DFT results

When rhombohedral ordered Mg0.5Cd0.5S in R3m (ε_[0001] = +0.5%, uniaxial) is calculated with DFT (PBEsol), the lowest Γ-point phonon frequency excluding acoustic modes (imaginary reported as negative) is 58.99 1/cm, the direction-averaged lattice contribution to the thermal conductivity at room temperature is 12.04 W/m-K, the phonon thermal conductivity perpendicular to the c-axis at room temperature is 13.49 W/m-K, the c-axis phonon thermal conductivity κph at room temperature is 9.132 W/m-K and the isotopically pure lattice thermal conductivity κ_pure at room temperature, averaged over x, y and z is 12.47 W/m-K.